Within DFT (r2SCAN), ScRuIn5 (space group P4/mmm) is found to have an interband ε2 at 0.5 eV of 61, an interband ε2 at 0.75 eV of 27, an interband ε2 at 1 eV of 23, an interband ε2 at 1.25 eV of 26, an interband ε2 at 1.5 eV of 21 and an interband ε2 at 2 eV of 21.
tetragonal BaAu2GaSn (space group P4/nmm) was studied in DFT (r2SCAN), where its interband ε2 at 0.5 eV equals 51, its interband ε2 at 0.75 eV equals 39, its interband ε2 at 1 eV equals 35, its interband ε2 at 1.25 eV equals 36, its interband ε2 at 1.5 eV equals 22 and its interband ε2 at 2 eV equals 18.
Within DFT (r2SCAN), tetragonal ScZrS (space group P4/nmm) is found to have an interband ε2 at 3 eV of 7.3 and an interband ε2 at 5 eV of 7.6.
Within DFT (r2SCAN), orthorhombic TmAsS (space group Pnma) is found to have an interband ε2 at 3 eV of 5.7 and an interband ε2 at 5 eV of 11.
monoclinic Nb2NiTe6 (space group C2/m) was studied in r2SCAN+rVV10, where its interband ε2 at 3 eV equals 12 and its interband ε2 at 5 eV equals 9.3.
Within DFT (r2SCAN), tetragonal TiNi5Sb (space group P4/mmm) is found to have an interband ε2 at 0.5 eV of 26, an interband ε2 at 0.75 eV of 64, an interband ε2 at 1 eV of 49, an interband ε2 at 1.25 eV of 49, an interband ε2 at 1.5 eV of 64 and an interband ε2 at 2 eV of 30.
LaPtSb (space group P63/mmc) was studied in r2SCAN+rVV10, where its interband ε2 at 0.5 eV equals 18, its interband ε2 at 0.75 eV equals 8.4, its interband ε2 at 1 eV equals 14, its interband ε2 at 1.25 eV equals 21, its interband ε2 at 1.5 eV equals 21 and its interband ε2 at 2 eV equals 16.
Within DFT (r2SCAN), tetragonal Mg3Ge2 (space group P43212) is found to have an interband ε2 at 0.5 eV of 28, an interband ε2 at 0.75 eV of 39, an interband ε2 at 1 eV of 60, an interband ε2 at 1.25 eV of 63, an interband ε2 at 1.5 eV of 40 and an interband ε2 at 2 eV of 32.
cubic La3InB (space group Pm-3m) was studied in DFT (r2SCAN), where its interband ε2 at 0.5 eV equals 43, its interband ε2 at 0.75 eV equals 38, its interband ε2 at 1 eV equals 27, its interband ε2 at 1.25 eV equals 21, its interband ε2 at 1.5 eV equals 21 and its interband ε2 at 2 eV equals 19.
Within DFT (r2SCAN), orthorhombic HfZr2Ni4Si4 (space group Immm) is found to have an interband ε2 at 0.5 eV of 53, an interband ε2 at 0.75 eV of 34, an interband ε2 at 1 eV of 30, an interband ε2 at 1.25 eV of 29, an interband ε2 at 1.5 eV of 28 and an interband ε2 at 2 eV of 20.
Within DFT (r2SCAN), orthorhombic Mn5Si (space group Cmmm) is found to have an interband ε2 at 3 eV of 15 and an interband ε2 at 5 eV of 9.4.
tetragonal MgFe2Rh4Al (space group P4/mmm) was studied in DFT (r2SCAN), where its interband ε2 at 3 eV equals 20 and its interband ε2 at 5 eV equals 5.7.